Computed values

## TaMoMn₄ in P6₃mc, #186
r2SCAN results
ρ_calc: 9.81 g/cm³
energy relative to the most stable decomposition products: 61 meV per atom
cohesive energy per atom: 4.43 eV per atom
DOS at E_F: 0.68 per eV per atom

## CdMn₂Br₆ in C2/m, #12, nanosheet, 1 layer
TM results
E_vac − E_VBM: 6.18 eV

## C₁₆H₂₂Br₆F₂N₂Si in P-1, #2
LDA results
average volume per atom: 10.9 A^3/atom

## KTlSn₂Br₆ in R3, #146
r2SCAN results
lowest optical-branch frequency at the BZ center (negative for an imaginary mode): 28.25 cm⁻¹

## AgPb₄O₄Cl(001) in P4/n, #85, top layer half a plane of Cl, then 4 Pb, from the bulk band edges
HSE06 results
surface electron affinity (EA): 2.97 eV

## Sc₂ZrAl₆ in P6/mmm, #191, Ta-on-Zr substitution (Ta_Zr), 1 in 6
LDA results
electronic density of states near the Fermi level (within about 0.4 eV): 0.402 states/eV per atom

## RuSi₂Al₆ in P-62m, #189
PET-OMat-S (machine-learned potential) results
average volume per atom: 16.0 A^3/atom

## Sr₂GaSnP in P2₁/m, #11
r2SCAN+rVV10 results
electric field gradient V_zz at Ga: 13.3 ×10²¹ V/m²
asymmetry parameter of the electric field gradient at Ga: 0.37
absolute value of eQV_zz/h at the gallium nucleus: 55.1 MHz
max. NQR freq. (Ga): 28.1 MHz
electric field gradient V_zz at Sn: 6.45 ×10²¹ V/m²
asymmetry parameter of the electric field gradient at Sn: 0.93

## Sc₂ZnTiO₆ in R-3, #148
HSE06 results
lowest optical-branch frequency at the BZ center (negative for an imaginary mode): 115.1 cm⁻¹

## CaPd₄As₂ in Cmmm, #65
r2SCAN results
absolute value of eQV_zz/h at the arsenic nucleus: 106 MHz
max. NQR freq. (As): 53.1 MHz

## IrZn3 in P63/mmc
r2SCAN results
L*: 81
color coordinate a*: -3
b* value: 7
CIELAB chroma: 7

## ordered Mg₀.₅Zn₀.₅O in I-42d, #122, +0.75% biaxial strain in the (001) plane
MACE-MPA-0 (machine-learned potential) results
E_strain: 0.474 meV per atom
average in-plane stress (σ_xx + σ_yy)/2 (tensile > 0): 0.818 GPa

## Cr₉Si₂O₁₅(CH₃)₂(BO₃) in P3, #143
r2SCAN+U+rVV10 results
ρ_calc: 3.26 g/cm³
energy relative to the most stable decomposition products: 55 meV per atom

## PtSnTe in Pca21, Te vacancy, in the growth that favours it most
r2SCAN with HSE06 band edges results
formation energy for E_F in the middle of the band gap: 1.77 eV

## Bi₃SbS₃ in P2₁/m, #11
PBEsol results
remark: doubtful
m_e*: 0.26 m_0

## Ge₁₈Te₄₄Se₃₈ glass
r2SCAN+rVV10 results
remark: a learned potential made the glass; its conductivities tend to be high
Cahill–Pohl κ_min at 300 K: 0.24 W m-1 K-1
Cahill-Pohl minimum thermal conductivity at high temperature: 0.24 W m-1 K-1
longitudinal speed of sound: 2.16 km s⁻¹
transverse sound velocity v_t: 1.16 km s⁻¹

## CuScAs2O7 in C2, electrons
r2SCAN with spin–orbit coupling results
remark: The undoped crystal's own electrons and holes change the coefficient by 10 μV/K or more up to 10¹⁸ per cm³ at 600 K and up to 10¹⁹ at 900 K, and the second set's often at heavier doping and lower temperature too. Those values hang on the gap, and on giving electrons and holes the same relaxation time. r2SCAN usually makes a gap too narrow. HSE06 gives these bands a gap of 2.11 eV
absolute Seebeck coefficient S(T = 600 K) at doping level N = 1e+18 cm⁻³: -418 μV/K
absolute Seebeck coefficient S(T = 600 K) at doping level N = 1e+19 cm⁻³: -292 μV/K
absolute Seebeck coefficient S(T = 600 K) at doping level N = 1e+20 cm⁻³: -121 μV/K

## ScIrS₃(101) in Pnma, #62
r2SCAN results
remark: perhaps lowered by a distortion
surface energy: 0.84 J/m^2

## P63/mmc Na3As(0001) on P63/mmc Na3P(0001)
r2SCAN+rVV10 with HSE06 band edges results
VBO (Na₃As − Na₃P): 0.266 eV
CBO (Na₃As − Na₃P): -0.175 eV

## Rb3Ho3ThTe8 in R-3m
r2SCAN+rVV10 results
remark: 4f levels left out
hull distance: 7 meV per atom
ρ_calc: 5.72 g/cm³

## C₄H₆BCrF₅N₂ in C2/c, #15
r2SCAN+rVV10 results
absolute value of eQV_zz/h at the boron nucleus: 0.289 MHz
max. NQR freq. (B): 0.163 MHz
electric field gradient V_zz at N: -5.01 ×10²¹ V/m²
asymmetry parameter of the electric field gradient at N: 0.08
absolute value of eQV_zz/h at the nitrogen nucleus: 2.47 MHz
max. NQR freq. (N): 1.90 MHz

## MnFePt₂Ni₄ in P-4m2, #115, 1 + 1 superlattice
LDA results
calculated bandgap energy: 0.00 eV

## VMo₅Ni₂ in P-4m2, #115
r2SCAN results
bulk modulus B: 255 GPa

## CaBiFe₂O₆ in R3, #146
HSE06 results
calculated lowest direct bandgap: 1.20 eV